## Ba3N [P63/mcm]
AM05 results
unit cell volume: 322.1 Å³
number of formula units Z: 2

## Co7Y2 [R-3m]
DFT (r2SCAN) results
unit cell volume (hexagonal axes): 776.5 Å³
number of formula units Z: 6
volume per atom: 14.38 Å³

## Ni4Ca4Ge3 [Cmcm]
DFT (PBE) results
unit cell volume: 861.1 Å³
number of atoms in the cell: 44
volume per atom: 19.57 Å³

## Au4Pd6LaSr [Immm]
OFR2 results
volume of the conventional unit cell (24 atoms): 459.1 Å³

## W2CSi [R-3m]
PET-OMAD-S (machine-learned potential) results
unit-cell volume (hexagonal axes): 149.8 Å³
number of atoms in the cell: 12
volume per atom: 12.49 Å³

## rhenium dinitride (ReN2) [Fd-3m]
DFT (r2SCAN) results
unit cell volume (Z = 8): 591.1 Å³
volume per atom: 24.63 Å³

## MoZrSi2 [Pmc21]
PET-OMat-S (machine-learned potential) results
cell volume: 126.8 Å³
number of formula units Z: 2
volume per atom: 15.85 Å³

## Pd3P [Pnma]
DFT (r2SCAN) results
unit cell volume: 234.6 Å³
number of formula units Z: 4